AgCuZnSiSe4 (I-4)
functional: evGW@r2SCAN
computed direct band gap: 1.855 eV

ScMnGe (P-62m)
functional: r²SCAN
remark: without LO-TO splitting
top zone-centre optical mode: 261 cm⁻¹

Cs2Te2 (Pbam, No. 55)
functional: r2SCAN+rVV10
elastic tensor component C44: 12.7 GPa
elastic tensor component C55: 10.7 GPa
elastic tensor component C66: 10.1 GPa

Au3O6Sc (P-1, No. 2), Au monovacancy, site 1e at 0.5 0.5 0
functional: r2SCAN with HSE06 band edges
remark: further charges may be stable
(1−/1+) CTL above the VBM: 1.02 eV
(1−/1+) CTL below the CBM: 1.52 eV
(3−/1−) CTL above the VBM: 1.53 eV
(3−/1−) CTL below the CBM: 1.01 eV

S4SnThTl2 (P2/m, No. 10)
functional: r2SCAN+rVV10
occupation n_5s per Sn atom: 1.9
occupied Sn 5s band centre relative to the VBM: -5.28 eV
occupation n_5p per Sn atom: 1.6
occupation n_3p per S atom: 4.6
occupied S 3p band centre relative to the VBM: -2.95 eV

Ca2InPd2 (C2/c, No. 15)
functional: r²SCAN
unscreened plasma frequency: 2.9 eV
root-mean-square Fermi velocity: 0.51 ×10⁶ m/s
N_↑(E_F) + N_↓(E_F): 0.29 per eV per atom
electron–phonon coupling constant λ: 0.17
transport electron-phonon coupling constant: 0.16
phonon energy at which the cumulative transport electron-phonon coupling reaches half its total: 11 meV

Pt2RbSe3 (R-3m, No. 166)
functional: r²SCAN
mean atomic volume: 27.2 Å³ per atom

CdKO4P (Cmcm, No. 63)
functional: r²SCAN
occupation n_3p per K atom: 6.0
occupied K 3p band centre relative to the VBM: -10.96 eV
occupation n_4d per Cd atom: 9.9
occupied Cd 4d band centre relative to the VBM: -6.53 eV
occupation n_3p per P atom: 1.1
occupied P 3p band centre relative to the VBM: -4.67 eV

Ga3Rh4Sc (R-3m, No. 166)
functional: r²SCAN
formation energy: -0.90 eV per atom

hexagonal Hf3Al3C5 (0001)/ε-GaSe (0001) Schottky contact, fit 2
functional: r2SCAN+rVV10 with HSE06 band edges
remark: this method failed a lab check: a barrier's change between two metals on one substrate
n-type Schottky barrier: 0.795 eV
p-type Schottky barrier: 0.985 eV

CdMgP4Sn2 (I-4, No. 82)
functional: r2SCAN+rVV10
B/G ratio: 2.21
v_l: 5.06 km/s
transverse sound velocity: 2.69 km/s
average speed of sound: 3.00 km/s
θ_D: 306 K
lower limit of lattice thermal conductivity: 0.68 W m-1 K-1

VNiGa (P-6m2), Al substituting for Ga, 1 in 12
functional: PBEsol
length of lattice vector a: 4.063 Å
lattice parameter c: 2.610 Å
doped-site bond distance d_avg, averaged over the 11 nearest neighbours: 2.585 Å
atomic volume change ΔΩ/Ω_0: 0.083 %

Cs2Cu3F12Sn (R-3m, No. 166)
functional: r2SCAN+U
occupation n_5p per Sn atom: 0.7
occupied Sn 5p band centre relative to the VBM: -4.43 eV
occupation n_2p per F atom: 5.7
occupied F 2p band centre relative to the VBM: -2.86 eV

Al2H (P4_2/mnm, No. 136)
functional: r²SCAN
avg. imaginary dielectric constant from band-to-band transitions (800–2500 nm): 63.5
⟨σ_abs⟩/V over the 700–1350 nm band for a small sphere in H₂O: 0.9 μm² per μm³
⟨σ_abs⟩/V over the 400–700 nm band for a small sphere in H₂O: 4.2 μm² per μm³

CaPd7Te2 (I4/mmm)
functional: r²SCAN
occupation n_4d per Pd atom: 9.4
normalized first moment of the occupied Pd 4d projected density of states about E_F: -2.80 eV
occupation n_5s per Te atom: 1.7
normalized first moment of the occupied Te 5s projected density of states about E_F: -12.92 eV
occupation n_5p per Te atom: 4.0
normalized first moment of the occupied Te 5p projected density of states about E_F: -5.02 eV

Cu3F4H2O2 (P2_1/c, No. 14)
functional: r²SCAN
shortest O–H bond length: 0.99 Å
shortest H–F bond length: 1.68 Å
shortest Cu–F bond length: 1.90 Å